Pr2NF3 (C2/m)
functional: r²SCAN shifted to the HSE06 gap
long-wavelength limit of the optical refractive index n_∞: 1.95
ε_∞: 3.78
n(589 nm): 2.00
optical anisotropy Δn in the long-wavelength limit: 0.080
Δn at 589 nm: 0.094
ν_d: 25

Ba6CmO8 (Fm-3m)
functional: r²SCAN shifted to the HSE06 gap
long-wavelength limit of the optical refractive index n_∞: 1.99
ε_∞: 3.98
n(589 nm): 1.77
threshold energy for direct absorption of 1 per micrometer: 1.55 eV
theoretical absorption onset energy minus bandgap: 0.14 eV
threshold energy for direct absorption of 10 per micrometer: 1.65 eV